Q: What does r²SCAN give for H in an interstitial position in Cu2Gd3Sb4Zn (space group #122)?
A: The binding energy of one added H atom is -0.51 eV, the volume that one added H atom takes up is 10.0 Å³ and the change of the cell's net moment with one H atom added is -0.36 μB.